With r²SCAN+U, we obtain for Ba3Fe2GaO9 in P-3m1 an ε2^inter(0.5 eV) of 23, an ε2^inter(0.75 eV) of 11, an ε2^inter(1 eV) of 12, an ε2^inter(1.25 eV) of 8.8, an ε2^inter(1.5 eV) of 6.6 and an ε2^inter(2 eV) of 3.5. With DFT (r2SCAN), we obtain for Sr2CaYS4 in P2/m a second-order elastic constant C46 of 16.1 GPa. Calculations on conduction-band electrons in Sr3TeSe2 in Immm with HSE06 + spin-orbit coupling yield a maximum power factor divided by relaxation time at room temperature of 10 ×10¹⁰ W/(m K² s), a maximum power factor divided by relaxation time at 600 K of 27 ×10¹⁰ W/(m K² s) and a maximum power factor divided by relaxation time at 900 K of 46 ×10¹⁰ W/(m K² s). With DFT (r2SCAN), we obtain for Sb2ScAlO6 in R3m a CBM effective mass of 0.52 m_0. With r²SCAN+rVV10, we obtain for the Ca3GeO(121)/AlGaAs2(100) [zincblende (110)] interface a separation work of 1.15 J m-2, a closest atomic contact across the interface of 2.51 Å and an interfacial dipole of -1.86 eV. With DFT (r2SCAN), we obtain for Ca7H12Cl2 in P-6 a maximum Pockels coefficient r_max of 0.12 pm/V, a (n³r)_max of 0.94 pm/V and a highest n³r normalized by the relative permittivity in the field direction of 0.09 pm/V. With DFT (r2SCAN), we obtain for PdAg4Zn15 in P4/mmm an energy width ΔE of the hyperbolic window of 0.00 eV and an average imaginary part of the interband relative permittivity (800–2500 nm) of 24. With DFT (r2SCAN), we obtain for Sn2O3 in R-3 an average volume per atom of 17.7 Å^3/atom.